Simulation summary

Sr2YPuO6 (P2_1/c, No. 14) by r²SCAN → cell volume (20 atoms) 303.6 Å³
MnRhGe (P-62m, No. 189) by PBEsol → cell volume 129.1 Å³, number of atoms in the cell 9